With SevenNet-0 (machine-learned potential), we obtain for Pd2GeS6 (C2/m) (remark: doubtful: it includes the strain energy of another functional's geometry) a heat of formation of -0.16 eV/atom.